r2SCAN+rVV10 run on Nb3SeCl7 (P3m1, trigonal) finished: field gradient Vzz (Nb) = -8.94 ×10²¹ V/m², field gradient's asymmetry (Nb) = 0.08, quadrupole coupling size (Nb) = 69.2 MHz, highest NQR line (Nb) = 11.5 MHz, field gradient Vzz (Se) = -1.50 ×10²¹ V/m², field gradient's asymmetry (Se) = 0.00
r2SCAN+rVV10 run on LuAgTe2 (P-42_1m, tetragonal) finished: field gradient Vzz (Te) = -9.75 ×10²¹ V/m², field gradient's asymmetry (Te) = 0.99
r2SCAN+rVV10 run on Ag3PSe4 (I-42m) finished: field gradient Vzz (P) = 0.054 ×10²¹ V/m², field gradient's asymmetry (P) = 0.00, field gradient Vzz (Se) = 43.5 ×10²¹ V/m², field gradient's asymmetry (Se) = 0.04
r²SCAN run on Sc3SeS3 (I4_132, cubic) finished: field gradient Vzz (S) = 1.00 ×10²¹ V/m², field gradient's asymmetry (S) = 0.74, quadrupole coupling size (S) = 1.67 MHz, highest NQR line (S) = 0.911 MHz
r²SCAN run on YBiO4 (I4_1/a, tetragonal) finished: field gradient Vzz (O) = 13.3 ×10²¹ V/m², field gradient's asymmetry (O) = 0.07, quadrupole coupling size (O) = 8.25 MHz, highest NQR line (O) = 2.47 MHz
r²SCAN run on Mg2PtGe (P63/mmc) finished: field gradient Vzz (Mg) = -0.36 ×10²¹ V/m², field gradient's asymmetry (Mg) = 0.00, quadrupole coupling size (Mg) = 1.71 MHz, highest NQR line (Mg) = 0.513 MHz, field gradient Vzz (Ge) = 14.8 ×10²¹ V/m², field gradient's asymmetry (Ge) = 0.00
r²SCAN run on Ag3Sc3SnSe8 (R-3m, rhombohedral) finished: field gradient Vzz (Ag) = 1.28 ×10²¹ V/m², field gradient's asymmetry (Ag) = 0.39, field gradient Vzz (Sc) = -0.62 ×10²¹ V/m², field gradient's asymmetry (Sc) = 0.48, quadrupole coupling size (Sc) = 3.31 MHz, highest NQR line (Sc) = 0.692 MHz
r²SCAN run on Ga7BN8 (Cm, monoclinic) finished: field gradient Vzz (B) = -0.27 ×10²¹ V/m², field gradient's asymmetry (B) = 0.49, quadrupole coupling size (B) = 0.264 MHz, highest NQR line (B) = 0.137 MHz